1. tetragonal Pt2MnGa: r²SCAN convex hull distance ΔE_hull 31 meV/atom, cohesive energy (E_coh) 5.06 eV atom⁻¹, density of states at the Fermi level 0.28 per eV per atom, unrenormalised electronic heat capacity coefficient 2.60 mJ/(mol K²), mass density 14.6 g/cm3, formation enthalpy with spin-orbit coupling -0.674 eV atom⁻¹
2. Ni2AuIn4 in R-3m: r²SCAN convex hull distance ΔE_hull 88 meV/atom, cohesive energy (E_coh) 3.36 eV atom⁻¹, density of states at the Fermi level 0.44 per eV per atom, unrenormalised electronic heat capacity coefficient 7.35 mJ/(mol K²), mass density 9.32 g/cm3, formation enthalpy with spin-orbit coupling -0.179 eV atom⁻¹
3. Ti3NbMn in C2/m: r²SCAN convex hull distance ΔE_hull 81 meV/atom, cohesive energy (E_coh) 4.71 eV atom⁻¹, density of states at the Fermi level 0.92 per eV per atom, unrenormalised electronic heat capacity coefficient 10.85 mJ/(mol K²), mass density 5.93 g/cm3
4. ScGa2 in Imma: r²SCAN convex hull distance ΔE_hull 0.0 meV/atom, cohesive energy (E_coh) 3.86 eV atom⁻¹, density of states at the Fermi level 0.51 per eV per atom, unrenormalised electronic heat capacity coefficient 3.63 mJ/(mol K²), mass density 5.77 g/cm3
5. Li4Cu2GaGe in P-4m2: r²SCAN convex hull distance ΔE_hull 6 meV/atom, cohesive energy (E_coh) 2.89 eV atom⁻¹, density of states at the Fermi level 0.26 per eV per atom, unrenormalised electronic heat capacity coefficient 4.96 mJ/(mol K²), mass density 4.73 g/cm3
6. ordered Hf0.25Zr0.75 in P63/mmc: r²SCAN convex hull distance ΔE_hull 34 meV/atom, cohesive energy (E_coh) 5.85 eV atom⁻¹, density of states at the Fermi level 0.70 per eV per atom, unrenormalised electronic heat capacity coefficient 1.65 mJ/(mol K²), mass density 8.08 g/cm3, formation enthalpy with spin-orbit coupling 0.009 eV atom⁻¹
7. KNiNp2S4 in Cmcm: r²SCAN convex hull distance ΔE_hull 13 meV/atom, cohesive energy (E_coh) 4.98 eV atom⁻¹, density of states at the Fermi level 0.39 per eV per atom, unrenormalised electronic heat capacity coefficient 7.36 mJ/(mol K²), mass density 6.27 g/cm3, formation enthalpy with spin-orbit coupling -1.690 eV atom⁻¹
8. BaSrCuGe3 in Fmmm: r²SCAN convex hull distance ΔE_hull 0.0 meV/atom, cohesive energy (E_coh) 3.84 eV atom⁻¹, density of states at the Fermi level 0.15 per eV per atom, unrenormalised electronic heat capacity coefficient 2.10 mJ/(mol K²), mass density 5.52 g/cm3
9. Ba6NiPt in P-31c: r²SCAN convex hull distance ΔE_hull 45 meV/atom, cohesive energy (E_coh) 3.07 eV atom⁻¹, density of states at the Fermi level 0.66 per eV per atom, unrenormalised electronic heat capacity coefficient 12.48 mJ/(mol K²), mass density 4.57 g/cm3, formation enthalpy with spin-orbit coupling -0.231 eV atom⁻¹
10. PdAu6Zn5 in Cmmm: r²SCAN convex hull distance ΔE_hull 24 meV/atom, cohesive energy (E_coh) 2.91 eV atom⁻¹, density of states at the Fermi level 0.29 per eV per atom, unrenormalised electronic heat capacity coefficient 8.0 mJ/(mol K²), mass density 14.15 g/cm3, formation enthalpy with spin-orbit coupling -0.250 eV atom⁻¹
11. In5S8 in F-43m: r²SCAN convex hull distance ΔE_hull 94 meV/atom, cohesive energy (E_coh) 3.38 eV atom⁻¹, density of states at the Fermi level 0.53 per eV per atom, unrenormalised electronic heat capacity coefficient 16.4 mJ/(mol K²), mass density 4.44 g/cm3
12. DyCdGa in P-62m: r²SCAN convex hull distance ΔE_hull 0.0 meV/atom, density of states at the Fermi level 0.12 per eV per atom, unrenormalised electronic heat capacity coefficient 0.84 mJ/(mol K²), mass density 8.75 g/cm3
13. Pd5Te2 in C2/c: r²SCAN convex hull distance ΔE_hull 40 meV/atom, cohesive energy (E_coh) 3.84 eV atom⁻¹, density of states at the Fermi level 0.37 per eV per atom, unrenormalised electronic heat capacity coefficient 6.02 mJ/(mol K²), mass density 10.25 g/cm3, formation enthalpy with spin-orbit coupling -0.253 eV atom⁻¹
14. Sr5Mg4Zn in P4/mmm: r²SCAN convex hull distance ΔE_hull 42 meV/atom, cohesive energy (E_coh) 1.79 eV atom⁻¹, density of states at the Fermi level 0.82 per eV per atom, unrenormalised electronic heat capacity coefficient 19.3 mJ/(mol K²), mass density 2.83 g/cm3
15. Fe2Co2Ni3 in C2/m: r²SCAN convex hull distance ΔE_hull 87 meV/atom, cohesive energy (E_coh) 4.73 eV atom⁻¹, density of states at the Fermi level 0.88 per eV per atom, unrenormalised electronic heat capacity coefficient 14.49 mJ/(mol K²), mass density 8.70 g/cm3
16. ordered TiNi2Ga0.5Al0.5 in P4/mmm: r²SCAN convex hull distance ΔE_hull 0.0 meV/atom, cohesive energy (E_coh) 4.90 eV atom⁻¹, density of states at the Fermi level 0.82 per eV per atom, unrenormalised electronic heat capacity coefficient 7.76 mJ/(mol K²), mass density 7.12 g/cm3
17. Lu2RuB6 in Pbam: r²SCAN convex hull distance ΔE_hull 0.0 meV/atom, cohesive energy (E_coh) 6.58 eV atom⁻¹, density of states at the Fermi level 0.09 per eV per atom, unrenormalised electronic heat capacity coefficient 1.89 mJ/(mol K²), mass density 9.38 g/cm3
18. YSc2Ni3 in P4/mmm: r²SCAN convex hull distance ΔE_hull 32 meV/atom, cohesive energy (E_coh) 4.76 eV atom⁻¹, density of states at the Fermi level 0.69 per eV per atom, unrenormalised electronic heat capacity coefficient 9.72 mJ/(mol K²), mass density 5.88 g/cm3
19. AgAuZn2 in P4/mmm: r²SCAN convex hull distance ΔE_hull 19 meV/atom, cohesive energy (E_coh) 2.45 eV atom⁻¹, density of states at the Fermi level 0.23 per eV per atom, unrenormalised electronic heat capacity coefficient 2.20 mJ/(mol K²), mass density 11.63 g/cm3, formation enthalpy with spin-orbit coupling -0.145 eV atom⁻¹
20. Ti8WGa2 in C2/m: r²SCAN convex hull distance ΔE_hull 54 meV/atom, cohesive energy (E_coh) 4.85 eV atom⁻¹, density of states at the Fermi level 0.84 per eV per atom, unrenormalised electronic heat capacity coefficient 21.8 mJ/(mol K²), mass density 6.46 g/cm3, formation enthalpy with spin-orbit coupling -0.204 eV atom⁻¹
21. AgTi4S8 in C2/m: r²SCAN convex hull distance ΔE_hull 0.0 meV/atom, cohesive energy (E_coh) 4.87 eV atom⁻¹, density of states at the Fermi level 0.43 per eV per atom, unrenormalised electronic heat capacity coefficient 13.1 mJ/(mol K²), mass density 3.56 g/cm3
22. Na3Tl2NbSe6 in C2/m: r2SCAN+rVV10 convex hull distance ΔE_hull 23 meV/atom, cohesive energy (E_coh) 3.46 eV atom⁻¹, density of states at the Fermi level 0.13 per eV per atom, unrenormalised electronic heat capacity coefficient 3.8 mJ/(mol K²), mass density 5.91 g/cm3, formation enthalpy with spin-orbit coupling -0.858 eV atom⁻¹
23. FeNbSe3 in P21/m: r2SCAN+rVV10 convex hull distance ΔE_hull 35 meV/atom, cohesive energy (E_coh) 4.69 eV atom⁻¹, density of states at the Fermi level 0.15 per eV per atom, unrenormalised electronic heat capacity coefficient 1.75 mJ/(mol K²), mass density 5.83 g/cm3
24. Tl2UBr8 in C2/m: r2SCAN+rVV10 convex hull distance ΔE_hull 79 meV/atom, cohesive energy (E_coh) 3.13 eV atom⁻¹, density of states at the Fermi level 0.18 per eV per atom, unrenormalised electronic heat capacity coefficient 4.6 mJ/(mol K²), mass density 5.31 g/cm3, formation enthalpy with spin-orbit coupling -1.061 eV atom⁻¹
25. Mg2Pd in Fd-3m: r²SCAN convex hull distance ΔE_hull 0.0 meV/atom, cohesive energy (E_coh) 3.04 eV atom⁻¹, density of states at the Fermi level 0.36 per eV per atom, unrenormalised electronic heat capacity coefficient 2.58 mJ/(mol K²), mass density 4.74 g/cm3
26. SrCa6Sn3N2 in Cmmm: r²SCAN convex hull distance ΔE_hull 13 meV/atom, cohesive energy (E_coh) 3.72 eV atom⁻¹, density of states at the Fermi level 0.12 per eV per atom, unrenormalised electronic heat capacity coefficient 3.5 mJ/(mol K²), mass density 3.98 g/cm3, formation enthalpy with spin-orbit coupling -0.920 eV atom⁻¹
27. Y3Mg3IrCu2 in P-62m: r²SCAN convex hull distance ΔE_hull 31 meV/atom, cohesive energy (E_coh) 3.94 eV atom⁻¹, density of states at the Fermi level 0.90 per eV per atom, unrenormalised electronic heat capacity coefficient 19.17 mJ/(mol K²), mass density 5.71 g/cm3, formation enthalpy with spin-orbit coupling -0.340 eV atom⁻¹
28. Cu8O8(NO3) in Fmm2: r²SCAN convex hull distance ΔE_hull 50 meV/atom, cohesive energy (E_coh) 3.97 eV atom⁻¹, density of states at the Fermi level 0.13 per eV per atom, unrenormalised electronic heat capacity coefficient 6.0 mJ/(mol K²), mass density 5.52 g/cm3
29. NbNiRuPt in Pmmm: r²SCAN convex hull distance ΔE_hull 17 meV/atom, cohesive energy (E_coh) 6.21 eV atom⁻¹, density of states at the Fermi level 0.38 per eV per atom, unrenormalised electronic heat capacity coefficient 3.56 mJ/(mol K²), mass density 13.18 g/cm3, formation enthalpy with spin-orbit coupling -0.443 eV atom⁻¹
30. Sr2RuGa6 in P-3m1: r²SCAN convex hull distance ΔE_hull 147 meV/atom, cohesive energy (E_coh) 3.39 eV atom⁻¹, density of states at the Fermi level 0.31 per eV per atom, unrenormalised electronic heat capacity coefficient 6.48 mJ/(mol K²), mass density 6.30 g/cm3
31. Y2PtS in Cmcm: r²SCAN convex hull distance ΔE_hull 4 meV/atom, cohesive energy (E_coh) 6.02 eV atom⁻¹, density of states at the Fermi level 0.45 per eV per atom, unrenormalised electronic heat capacity coefficient 4.28 mJ/(mol K²), mass density 7.64 g/cm3, formation enthalpy with spin-orbit coupling -1.793 eV atom⁻¹
32. ordered Hf2Se2.5S0.5 in C2/m: r²SCAN convex hull distance ΔE_hull 81 meV/atom, cohesive energy (E_coh) 5.56 eV atom⁻¹, density of states at the Fermi level 0.21 per eV per atom, unrenormalised electronic heat capacity coefficient 2.45 mJ/(mol K²), mass density 8.55 g/cm3, formation enthalpy with spin-orbit coupling -1.452 eV atom⁻¹